Q: What does HSE give for Li1 Mn1 Np2 O8 (Cmmm)?
A: The calculated direct band gap is 2.35 eV.

Task: estimate the HSE result for Ca1 F8 Na2 Th1 (I-4m2).
Answer: calculated direct band gap 9.15 eV, bandgap calculated with spin–orbit coupling (SOC) 9.12 eV and calculated min. direct gap (incl. SOC) 9.14 eV

Q: What does r²SCAN+U give for O3 V1 Zn1 (P-1)?
A: The calculated direct band gap is 1.50 eV.

Experimentally, C (Fd-3m) has a smallest direct gap of 7.3 eV (diamond, 298 K).
Task: estimate the HSE06+D3 result for carbon (Fd-3m).
Answer: calculated direct band gap 7.07 eV

Task: estimate the HSE result for F6 Ga1 Ta1 (Ia-3).
Answer: calculated direct band gap 5.30 eV

Task: estimate the r²SCAN result for BaMg2In2N4 (I41/a).
Answer: calculated direct band gap 1.48 eV

Q: What does r²SCAN give for Ce1 Li1 Na1 S3 (P21/m)?
A: The calculated direct band gap is 1.21 eV.

Task: estimate the HSE result for Fe2 O5 Sr3 (Immm).
Answer: calculated direct band gap 2.38 eV